Crystal & Space group & Theory & Remark & Magnetic moment per atom [Bohr magnetons per atom] \\
\hline
CdBrF & Pmmn, No. 59 & r²SCAN+rVV10 & - & 0.00 \\
PdAg2Cl6 & Pnnm, No. 58 & r2SCAN & - & 0.00 \\
Ca9Si3Sb2 & Pnma & r2SCAN & - & 0.00 \\
GaHF2 & P4/nmm & HSE06+D3 & - & 0.00 \\
ordered Mg0.875Zn0.125 & C2/m, No. 12 & r2SCAN & - & 0.00 \\
Mn3Li5O8 & F222, No. 22 & r²SCAN+U & - & 0.62 \\
OsNCl3 & P42nm, No. 102 & rev-vdW-DF2 & - & 0.00 \\
PbCsClF2 & P4mm, No. 99 & r2SCAN & - & 0.00 \\
Rb3IrO4 & Pmn21 & PBE & - & 0.00 \\
PbOs2O6 & R-3m & r2SCAN & - & 0.00 \\
Sr2ZrF8 & I-42m & r2SCAN & - & 0.00 \\
Bi2Mg2Sr & P-3m1, No. 164 & PBE & - & 0.00 \\
NpAuHg & P63/mmc & r2SCAN & - & 0.00 \\
YCo2Sn & Fm-3m & r2SCAN & - & 0.00 \\
ArSi2O4 & F-43m, No. 216 & r2SCAN & - & 0.00 \\
DyB3O6 & C2 & r2SCAN & 4f moments left out & 0.00 \\
TlCsCO3 & P3m1, No. 156 & r2SCAN & - & 0.00 \\
Sc3Y4As3 & P63mc, No. 186 & PBE & - & 0.08 \\
AgCs2ClF8 & Immm, No. 71 & r2SCAN & - & 0.00 \\
LuCuS2 & P3m1 & r2SCAN & - & 0.00 \\
ThPt4Ge12 & Im-3 & r2SCAN & - & 0.00 \\
SrGeO3 & P63/mmc, No. 194 & r2SCAN & - & 0.00 \\
Ga2Zn2Sm & I4/mmm, No. 139 & r2SCAN & 4f moments left out & 0.00 \\
Sn5Nb3Cs & P6/mmm, No. 191 & r2SCAN & - & 0.00 \\
TaCsSe5 & Cmc21, No. 36 & r²SCAN+rVV10 & - & 0.00 \\
Ni2Mg2Ca & I4/mmm, No. 139 & r2SCAN & - & 0.00 \\
Pb3Ag2Se4 & R-3m, No. 166 & r²SCAN+rVV10 & - & 0.00 \\
WSCl4 & P-1 & r²SCAN+rVV10 & - & 0.00 \\
AsSeI & P21/c & r²SCAN+D4 & - & 0.00 \\
PbMgNa & P-62m, No. 189 & r2SCAN & - & 0.00 \\
InF & P4/nmm & r²SCAN+U & - & 0.00 \\
Ta2Te & P4/nmm, No. 129 & r²SCAN+D4 & - & 0.00 \\